Simulation summary

Crystal & Space group & Method & Electron mass (along a) [m_e] & Electron mass (along c) [m_e] & Electron mass (along b) [m_e] \\
\hline
CsSiF₅ & No. 44 & r²SCAN & 0.59 & 0.59 & 0.65 \\